Simulation summary

formula, symmetry, functional, result
Sc3InGaN5, "R3m, no. 160", r2SCAN, volume of the conventional unit cell (hexagonal axes) 336.7 Å³; number of atoms in the cell 30
Al4SiC4, "P63mc, no. 186", r2SCAN, volume of the conventional unit cell 201.6 Å³; number of atoms in the cell 18
Ba3VN3, "P63/m, no. 176", r2SCAN, volume of the conventional unit cell (14 atoms) 344.3 Å³; volume per atom 24.59 Å³
Ti5Bi, "P-62m, no. 189", r2SCAN, volume of the conventional unit cell (6 atoms) 110.2 Å³
MgCdZn2O4, P3m1, LDA, volume of the conventional unit cell 199.3 Å³; number of formula units Z 2; volume per atom 12.46 Å³
ErRu2Sn, "I4/mmm, no. 139", PBEsol, volume of the conventional unit cell (8 atoms) 135.7 Å³; volume per atom 16.97 Å³
SrCr2O4, "Pnma, no. 62", r2SCAN, volume of the conventional unit cell (Z = 4) 305.2 Å³
Hf3RuPd2, P4/mmm, r2SCAN, volume of the conventional unit cell 106.2 Å³; number of atoms in the cell 6
Rb3Ag2AuC6N6, "P-1, no. 2", revPBE, volume of the conventional unit cell (Z = 1) 529.9 Å³
HfNb2Mo, "Immm, no. 71", r2SCAN, volume of the conventional unit cell (Z = 2) 145.9 Å³
BaCaAuZn, "Amm2, no. 38", r2SCAN, volume of the conventional unit cell (Z = 2) 244.6 Å³; volume per atom 30.58 Å³
Zr2Mo2CrC5, "R3m, no. 160", r2SCAN, volume of the conventional unit cell (hexagonal axes) 331.0 Å³; number of atoms in the cell 30